First-principles data

| Crystal | Space group | System | Theory | min[E_VB1(k) − E_VB2(k)] for the top two valence bands near the VBM (HSE06) [eV] | HSE06 mean effective mass m* of the heavier charge carrier [m0] |
|---|---|---|---|---|---|
| NaSr2SbO | P4/mmm | carriers: both | HSE06 | 0.24 | 0.21 |